Calculations on Ti₄CSe₅ (space group C2/m) with r2SCAN yield an interband ε2 (0.5 eV) of 11, an interband ε2 (0.75 eV) of 14, an interband ε2 (1 eV) of 14, an interband ε2 (1.25 eV) of 14, an interband ε2 (1.5 eV) of 15 and an interband ε2 (2 eV) of 12. With r2SCAN+rVV10 with HSE06 band edges, we obtain for N_S in Mg₄Te₃S (space group Pmn2₁) (remark: further charges may be stable) a zero phonon line (electron capture at charge 0) of 2.57 eV, a relaxation energy (electron capture at charge 0) of 0.86 eV, a mean phonon energy (electron capture at charge 0) of 19 meV, a lower bound on the Huang Rhys factor (electron capture at charge 0) of 44.6, a classical barrier to nonradiative capture (electron capture at charge 0) of 0.85 eV and an emission peak if radiative (electron capture at charge 0) of 1.71 eV. Calculations on Mn₃GeC (space group I4/mcm) with r2SCAN yield a mean interband ε2 from 800 to 2500 nm of 37. With PBEsol, we obtain for ZrAgSb (space group Pnma) a formation energy of -0.37 eV per atom. Calculations on Cr₂SnGeO₈ (space group C2/m) with r2SCAN+U yield a volume of 10.2 Å³ per atom. With r2SCAN, we obtain for CaCoRuC₂ (space group I4̄m2) a bulk modulus of 132 GPa. With r2SCAN, we obtain for SrCa₃Ti₄O₁₂ (space group Pm) a bulk modulus of 161 GPa. With r2SCAN+rVV10 shifted to the HSE06 gap, we obtain for BaSnH2Cl8 (space group P-1) a refractive index at long wavelengths of 1.75, an electronic permittivity of 3.06, a refractive index at 589 nm of 1.78, a birefringence at long wavelengths of 0.107, a birefringence at 589 nm of 0.112 and a Abbe number of 32.